compound	symmetry	method	result
ω-titanium	-	DFT (PBEsol)	unit cell volume (3 atoms) 49.16 Å³
YbNi2Si2 (ytterbium nickel silicide)	Fmmm	MACE-MPA-0 (machine-learned potential)	volume of the conventional unit cell (20 atoms) 304.0 Å³; volume per atom 15.20 Å³
indium monoantimonide	Pbam	r2SCAN+rVV10	conventional cell volume (16 atoms) 564.2 Å³
Ca2CdAuZn4	Pm	MACE-MPA-0 (machine-learned potential)	unit cell volume (Z = 1) 165.3 Å³
Hf3Si2	P4/mbm	PBE+D3	cell volume (10 atoms) 175.8 Å³
NiAs-type vanadium(II) sulfide	-	DFT (r2SCAN)	unit cell volume 52.95 Å³; number of formula units Z 2
Ga6In2AsP3Sb4	Fmm2	PET-OMat-S (machine-learned potential)	unit cell volume 1733 Å³; number of formula units Z 4
Cs6AgAuSe2 (cesium silver gold selenide)	P-6m2	SCAN	volume of the conventional unit cell (10 atoms) 561.0 Å³
Cu2CaCl4 (copper calcium chloride)	P-42m	r2SCAN+D3(BJ)	cell volume V 168.8 Å³; number of formula units Z 1; volume per atom 24.11 Å³
CdHg3S2Te2	Amm2	DFT (LDA)	cell volume V 464.4 Å³; number of formula units Z 2
Y2Pt2Cd intermetallic	C2/m	DFT (PBEsol)	unit cell volume 211.4 Å³; number of formula units Z 2
HfZrCrN3 (hafnium zirconium chromium nitride)	P3m1	RPBE	unit cell volume (6 atoms) 66.40 Å³; volume per atom 11.07 Å³